DFT results

Sc3Cu2Ga7 in R-3m by r2SCAN => resistivity times mean free path along worst axis 21.8 ×10⁻¹⁶ Ω m²
Sr₂RuIO₆ in No. 31 by r2SCAN => density 4.80 g/cm³, energy above competing phases 28 meV/atom, cohesive energy 4.67 eV/atom
4H-SiC, Cl_C-Ga_Si by HSE06 => transition level above valence band (-1/-2) 3.10 eV, transition level below conduction band (-1/-2) 0.04 eV
ErCuSb₂ in No. 129 by r2SCAN => density 8.82 g/cm³
Y₃Ag₃TiS₈ in No. 166 by r2SCAN => gap slope with pressure -38.7 meV/GPa, calculated gap slope with log volume 2.35 eV, calculated least direct gap slope with log volume 2.14 eV, hydrostatic bulk modulus 60.7 GPa
ZrCO₄ in No. 141 by r2SCAN+rVV10 => calculated least direct gap 4.95 eV
Sr4AuZn3 in Pmm2 by r2SCAN, harmonic => top of the phonon spectrum by r2SCAN 151 cm⁻¹, lowest phonon among the waves that double the cell (negative if imaginary) by r2SCAN 22 cm⁻¹, ratio of the lowest phonon gap's upper edge to its lower (1 if there is no gap) by r2SCAN 1, root-mean-square displacement of Zn along one axis at 0 K by r2SCAN 0.0544 Å, mean frequency of Zn's vibrations by r2SCAN 101 cm⁻¹, mean force constant of Zn by r2SCAN 43 N/m
TlCrF₄ in No. 15 by r2SCAN+U (remark: without LO-TO splitting) => highest zone-center phonon 618 cm-1
RbPtF6 in P-1 by r2SCAN => mean Bader basin volume (Rb) 25.0 Å³, mean Bader basin volume (Pt) 11.1 Å³, mean Bader basin volume (F) 14.9 Å³
TiAs2O7 in C2/c, holes by HSE06 + spin-orbit coupling => Seebeck coefficient at 600 K (doping 1e+18 per cm³) 758 μV/K, Seebeck coefficient at 600 K (doping 1e+19 per cm³) 560 μV/K, Seebeck coefficient at 600 K (doping 1e+20 per cm³) 362 μV/K, Seebeck coefficient at 600 K (doping 1e+21 per cm³) 170 μV/K
amorphous BDyO3 on GaN by r2SCAN with hybrid band edges (remark: a learned potential made the glass; 4f levels left out) => hole barrier 1.466 eV
CaY₄Pd₅ in No. 123 by r2SCAN => bulk modulus 83 GPa
ZrCo₆Si₆ in No. 191, +3.38% shear strain between [1-100] and [0001] by MACE-MPA-0 (machine-learned potential) => energy relative to the unstrained cell 3.893 meV/atom, shear stress 3.063 GPa
YCu₃Si₂ in No. 12 by r2SCAN => electrons per atom (filled shells, Y 4d) 2.3, band centre from the Fermi level (filled shells, Y 4d) -2.55 eV, electrons per atom (filled shells, Cu 3d) 9.7, band centre from the Fermi level (filled shells, Cu 3d) -3.56 eV, electrons per atom (filled shells, Si 3p) 3.4, band centre from the Fermi level (filled shells, Si 3p) -3.45 eV
Y₄PtS₂ in No. 63 by r2SCAN => magnetic moment 0.06 μB/atom
La₂NiSb in No. 62 by r2SCAN => density 6.78 g/cm³, energy above competing phases -21 meV/atom, cohesive energy 4.69 eV/atom, states at Fermi level 0.27 per eV per atom
RbTlIn2Br4 in P2/m by r2SCAN+rVV10 shifted to the HSE06 gap => calculated onset above band gap 0.08 eV, onset of direct absorption at 10 per μm 3.40 eV, direct absorption at 589 nm 0.00 per μm, efficiency of an ideal solar cell 0.5 μm thick by direct absorption 10.4 %
Mg₂ZnBN₃ in No. 194 by GAM => hole mass (harmonic mean over directions) 0.475 m_e, shear modulus (Hill average) 48.90 GPa, Young's modulus (Hill average) 126.6 GPa, elastic constant C11 176.7 GPa, elastic constant C12 75.45 GPa
Au₇P₁₀I in No. 189 by r2SCAN shifted to the HSE06 gap => refractive index at 589 nm (across c) 4.48, refractive index at 589 nm (along c) 3.71
Mg2NiNb2O8 in C2/c, (100) surface by r2SCAN => surface energy 1.11 J/m2
β-Al₀.₂₅In₀.₂₅Ga₁.₅O₃/β-Al₀.₅In₀.₂₅Ga₁.₂₅O₃ heterojunction (substrate: β-Al₀.₅Ga₁.₅O₃(2̄01)) by a dielectric-dependent hybrid + spin-orbit coupling => electron barrier from the first layer into the second 0.154 eV, calculated first layer's gap 5.115 eV, calculated second layer's gap 5.242 eV
AgSn2Se4 in Fd-3m by r2SCAN+rVV10 => states at the Fermi level per eV per atom of its element (Ag 4d) 0.070, states at the Fermi level per eV per atom of its element (Sn 5s) 0.48, states at the Fermi level per eV per atom of its element (Sn 5p) 0.034, states at the Fermi level per eV per atom of its element (Se 4p) 0.45
DyCo₂B₂ in No. 139 by r2SCAN => shear modulus 116 GPa, Young's modulus 279 GPa, Poisson ratio 0.20, density 8.61 g/cm³, hydrostatic bulk modulus 151 GPa, universal anisotropy index 0.38
KHTeOF4 in P21 by r2SCAN => quadrupole coupling size (O) 8.13 MHz, highest NQR line (O) 2.18 MHz